| compound | symmetry | system | theory | remark | lattice thermal conductivity along the a axis [W/mK] | b-direction phonon thermal conductivity kph [W/mK] | c-axis lattice thermal conductivity [W/mK] |
|---|---|---|---|---|---|---|---|
| WMo3Se8 | P-6m2 | at 600 K | r2SCAN+rVV10 | - | 25 | 25 | 0.77 |
| Mn2CrSe3S | Cm | 600 K | r2SCAN | metallic, and in good metals electrons carry most of the heat; the lattice part leaves out scattering by electrons, so may be too high | 0.91 | 1.3 | 0.96 |
| Bi2MgHfO6 | R3 | 300 K | r2SCAN | - | 2.5 | 2.5 | 2.6 |